Computed values

Q: What does r2SCAN+SOC give for I2 Pd1 Te1 in P1̄ (remark: The undoped crystal's own electrons and holes change the coefficient by 10 μV/K or more up to 10¹⁸ per cm³ at 300 K, up to 10²⁰ at 600 K and up to 10²⁰ at 900 K, and the second set's often at heavier doping and lower temperature too. Those values, of which some even have their sign reversed, hang on the gap, and on giving electrons and holes the same relaxation time. r2SCAN usually makes a gap too narrow. HSE06 gives these bands a gap of 0.49 eV)?
A: The intrinsic Seebeck coefficient along the direction of highest electrical conductivity at 300 K is -144 uV/K, the intrinsic Seebeck coefficient along the direction of highest electrical conductivity at 600 K is -70 uV/K, the intrinsic Seebeck coefficient along the direction of highest electrical conductivity at 900 K is -52 uV/K, the undoped Seebeck coefficient along the second-best conducting direction at 300 K is -184 uV/K, the undoped Seebeck coefficient along the second-best conducting direction at 600 K is -132 uV/K and the undoped Seebeck coefficient along the second-best conducting direction at 900 K is -115 uV/K.

Q: What does SevenNet-l3i5 (machine-learned potential) give for Ir3Ge in Pm-3m (on the lattice of Ni3Ge)?
A: The Hill-averaged shear modulus G_H is 109.2 GPa, the Young's modulus E in the Hill approximation is 315.9 GPa, the second-order elastic constant C11 is 1019 GPa, the second-order elastic constant C12 is 978.2 GPa, the second-order elastic constant C44 is 274.8 GPa and the isotropic Poisson ratio (VRH) is 0.447.

Task: estimate the r2SCAN meta-GGA result for Ga1 Ir1 Pd1 Zr1 in F4̄3m.
Answer: ε_1 at 633 nm 3.1 and absorptive part ε_2 of the complex permittivity for 633 nm light 15

Q: What does r2SCAN with HSE06 band edges give for a cobalt dopant on a gallium site in CuAu-ordered Ga₀.₅Al₀.₅As in P4̄m2 (under the most favorable growth conditions for the defect)?
A: The E_f(q = 0, E_F = E_VBM) is 1.68 eV, the E_f(q = -1, E_F = E_VBM) is 1.90 eV and the E_f(q = -2, E_F = E_VBM) is 3.86 eV.

Q: What does r2SCAN+rVV10 give for Br2 S1 Sc2 Se1 in Pmm2?
A: The effective mass of holes in the a direction is 0.32 mₑ, the hole effective mass along b is 0.67 mₑ and the m_h* (∥ c) is 11 mₑ.

Task: estimate the r2SCAN meta-GGA result for B2 Ca1 O6 Sc1 in R3̄.
Answer: T_MF 153 K, asymptotic Curie temperature 153 K and width of the magnon spectrum 705 meV

Task: estimate the r2SCAN meta-GGA result for HfZrCo4 in F-43m.
Answer: shear modulus of elasticity 83.1 GPa, Young's modulus 215 GPa, Poisson's ratio σ 0.29, density 10.1 g/cm3, bulk modulus 175 GPa and universal anisotropy index A^U 0.16

Task: estimate the r2SCAN shifted to the HSE06 gap result for Bi1 Cu1 O6 Te1 in P2/c.
Answer: static index of refraction (electronic only) 2.26, ε_∞ 5.12, real part of the complex refractive index at 589 nm 2.96, birefringence Δn at long wavelengths 0.291, birefringence value (Δn) at λ = 589 nm 0.713 and direct absorption edge (α = 1 μm⁻¹) 1.92 eV

Task: estimate the r2SCAN meta-GGA result for ScGaN2 in P-3m1.
Answer: strong optical absorption onset E_onset at 10 μm⁻¹ 2.418 eV, reflectance R at λ = 589 nm 28.35 %, real part of the complex refractive index at 589 nm 3.253, k at 589 nm 0.273, real part of the complex refractive index at 193 nm 2.700 and k at 193 nm 1.844

Q: What does r2SCAN+SOC give for n-type carriers in B1 MgSe?
A: The S at carrier concentration 1e+18 cm⁻³ and T = 300 K is -439 uV/K, the S at carrier concentration 1e+19 cm⁻³ and T = 300 K is -246 uV/K, the S at carrier concentration 1e+20 cm⁻³ and T = 300 K is -87 uV/K and the S at carrier concentration 1e+21 cm⁻³ and T = 300 K is -22 uV/K.

Task: estimate the r2SCAN+rVV10 result for F-43m SiC(110) on R-3 MnTiO3(10-14).
Answer: ideal work of separation (W_sep) 2.97 J/m^2, shortest distance across the interface 1.67 Å and interface dipole Δ 1.08 eV

Q: What does r2SCAN meta-GGA give for beta′-Eu₂Mo₃O₁₂?
A: The per-atom electron population of the occupied Eu(5d) states is 1.1, the occupied Eu 5d band center relative to the valence band maximum is -2.85 eV, the per-atom electron population of the occupied Eu(4f) states is 6.1, the occupied Eu 4f band center relative to the valence band maximum is -0.78 eV, the per-atom electron population of the occupied Mo(4d) states is 3.4 and the occupied Mo 4d band center relative to the valence band maximum is -3.67 eV.

Q: What does HSE06, on the structure from r2SCAN give for ZnSnF4 in Pnna?
A: The high-frequency dielectric constant (HSE06) is 3.06.

Q: What does r2SCAN+rVV10 give for Ag3Te2Cl in P-1?
A: The main component V_zz of the EFG tensor at Cl is -3.78 ×10²¹ V/m², the Cl quadrupolar asymmetry parameter η_Q is 0.72, the Cl quadrupolar coupling magnitude is 7.47 MHz and the max. NQR freq. (Cl) is 4.05 MHz.

Q: What does r2SCAN+U give for Ge1 Mn1 O5 Pr1 in P1̄?
A: The second-order elastic constant C44 is 51.9 GPa, the second-order elastic constant C55 is 66.3 GPa, the second-order elastic constant C66 is 55.9 GPa, the second-order elastic constant C14 is 4.6 GPa, the second-order elastic constant C15 is -0.6 GPa and the second-order elastic constant C16 is -22.4 GPa.

Task: estimate the r2SCAN+rVV10 with HSE06 band edges result for a tellurium vacancy in In1 Si1 Te3 in C2/m (site multiplicity 4, Wyckoff letter i, coordinates 0.25, 0, 0.26).
Answer: zero-phonon line for electron capture in charge state +1 0.79 eV, lattice reorganization energy λ (e⁻ capture, initial q = +1) 0.40 eV, average phonon energy for electron capture in charge state +1 19 meV, lower-bound Huang-Rhys factor for capture of an electron by the defect with charge +1 20.9, classical NMP barrier (e⁻ capture, initial charge state +1) 0.09 eV and photoluminescence peak energy for radiative recombination of a conduction-band electron with the defect in charge state +1 0.39 eV